## SrSc2S4 (space group Cmcm)
r2SCAN results
energy above hull: 27 meV/atom
cohesive energy: 5.38 eV/atom
density: 3.34 g/cm³